DFT results

delta1-lithium zinc phosphate by r2SCAN (remark: signs depend on the cell's orientation) => electronic contribution to the Pockels coefficient r23 -0.43 pm/V, electronic contribution to the Pockels coefficient r51 0.38 pm/V, electronic contribution to the Pockels coefficient r42 -0.43 pm/V, electronic contribution to the Pockels coefficient r13 0.37 pm/V, electronic contribution to the Pockels coefficient r33 0.02 pm/V
silver sulfate (space group I-42m) by r2SCAN (remark: signs depend on the cell's orientation) => electronic contribution to the Pockels coefficient r63 -0.22 pm/V, electronic contribution to the Pockels coefficient r41 -0.22 pm/V
ZnInGaSe2S2 (space group P1) by r2SCAN (remark: signs depend on the cell's orientation) => electronic contribution to the Pockels coefficient r41 -2.72 pm/V, electronic contribution to the Pockels coefficient r52 -2.76 pm/V, electronic contribution to the Pockels coefficient r63 -2.79 pm/V, electronic contribution to the Pockels coefficient r43 -0.30 pm/V, electronic contribution to the Pockels coefficient r11 -0.23 pm/V, electronic contribution to the Pockels coefficient r53 -0.20 pm/V